Simulation summary

Crystal	Space group	Functional	Result
Ti3Ru4As	P4/mmm	DFT (r2SCAN)	calculated density 9.15 g cm⁻³; cohesive energy per atom 5.94 eV per atom; DOS at the Fermi level 0.59 per eV per atom
TaNiAs2	Pnma	DFT (r2SCAN)	calculated density 10.53 g cm⁻³; cohesive energy per atom 5.04 eV per atom; DOS at the Fermi level 0.33 per eV per atom
Th2IBrCl6	C2	r²SCAN+rVV10	calculated density 4.67 g cm⁻³; decomposition energy (negative if stable) 49 meV per atom; cohesive energy per atom 4.67 eV per atom
Sr4CaSb4	Cmce	r²SCAN+rVV10	calculated density 4.74 g cm⁻³; decomposition energy (negative if stable) 2 meV per atom; cohesive energy per atom 3.60 eV per atom